r2SCAN predicts that HfSc₃N(011̄2) [P3m1] has a surface energy of 1.40 J/m².

r2SCAN predicts that Yb(SeO3)F [P-1] has a sizes of spin moments (with spin-orbit coupling, Yb) of 0.87 μB.